First-principles data

1. rhombohedral Sc₃Co₈Ga in R3m, No. 160: r²SCAN net magnetic moment μ 0.91 μB per atom
2. triclinic ordered Mg₁.₅Zn₀.₅PbS₂Se in P1, No. 1, +0.75% biaxial strain in the (001) plane: r²SCAN m_e* 0.58 m₀
3. IrP3O9 in P-1, O vacancy, site 2i at 0.33 0.88 0.07: DD-RSH-CAM (remark: further charges may be stable) acceptor level (-/0) above E_v 5.17 eV, acceptor level (-/0) below E_c 2.21 eV, double acceptor level (2-/-) above E_v 7.13 eV, double acceptor level (2-/-) below E_c 0.24 eV
4. Ti3Sn7O20 in Cmmm: G0W0 with the Bethe-Salpeter equation (from r2SCAN) theoretical optical band gap (G0W0-BSE) 3.52 eV, lowest G₀W₀-BSE excitation energy at Q = 0 3.52 eV, theoretical electron–hole binding energy counted in the optical gap E_opt 0.61 eV
5. triclinic BaAg₂GeSeS₃ in P1, No. 1: r²SCAN powder SHG coefficient 9.50 pm/V, max. d_SHG (all polarizations parallel) 14.3 pm/V, nonlinear optical Miller delta δ_M 0.064 pm/V
6. film of Ba₂Bi₂O₅(100) (P2₁/c) on HfS₂(0001) (P3̄m1): r2SCAN+rVV10 with HSE06 band edges valence band offset of Ba₂Bi₂O₅ with respect to HfS₂ -0.68 eV, conduction band offset of Ba₂Bi₂O₅ with respect to HfS₂ 0.20 eV
7. triclinic La₇AuBr₁₂ in P1̄, No. 2: r2SCAN+rVV10 E_above_hull 43 meV/atom, cohesive energy 4.47 eV atom⁻¹, D_calc 5.09 g cm⁻³, heat of formation with spin-orbit effects included -1.918 eV atom⁻¹
8. orthorhombic vanadium(III) orthophosphate (VPO₄) in Pnma, No. 62: r2SCAN+U occupation n_3d per V atom 3.1, normalized first moment of the occupied V 3d projected density of states about the VBM -2.36 eV, occupation n_3p per P atom 1.0, normalized first moment of the occupied P 3p projected density of states about the VBM -6.91 eV, occupation n_2p per O atom 5.0, normalized first moment of the occupied O 2p projected density of states about the VBM -4.69 eV
9. orthorhombic Ba₂CuF₆ in Cmce, No. 64: r²SCAN (remark: without LO-TO splitting) ω_max(Γ) 524 1/cm
10. triclinic C₈H₁₆N₂O₈S₂ in P1̄, No. 2, -1.5% uniaxial strain along [001], other dimensions held: HSE06+BSE exciton binding energy (lowest direct state) 2.851 eV
11. monoclinic Ga₈O₅(BO₄)(BO₃)₃ in Cm, No. 8: r²SCAN mean Bader atomic volume of gallium 7.5 Å^3, mean Bader atomic volume of boron 1.6 Å^3, mean Bader atomic volume of oxygen 14.4 Å^3
12. BiSb9 in Cm: r2SCAN+rVV10 Fermi-level density of states 0.038 per eV per atom
13. hexagonal Sc₁₀Sn₃Te₃ in P6̄2m, No. 189: r²SCAN mean Bader atomic volume of scandium 14.5 Å^3, mean Bader atomic volume of tin 38.3 Å^3, mean Bader atomic volume of tellurium 36.3 Å^3
14. AgZnGaS3 in Cm: r²SCAN elastic constant C44 32.5 GPa, elastic constant C55 27.5 GPa, elastic constant C66 17.4 GPa, elastic constant C15 0.1 GPa, elastic constant C25 -7.0 GPa, elastic constant C35 11.8 GPa
15. LiTiO(PO4) in Pnma: r²SCAN strongest infrared line wavenumber 1023 1/cm, IR intensity of the most intense mode 1715 km/mol, ΣI_IR 9274 km/mol, highest polar LO phonon frequency 1187 1/cm
16. trigonal Ga₂Al₂N₃P in P3m1, No. 156: PET-OMat-S (machine-learned potential) Voigt–Reuss–Hill shear modulus 77.45 GPa, Young's modulus E in the Hill approximation 195.6 GPa, elastic tensor component C11 234.9 GPa, elastic tensor component C12 86.17 GPa, elastic tensor component C13 77.72 GPa, elastic tensor component C33 284.9 GPa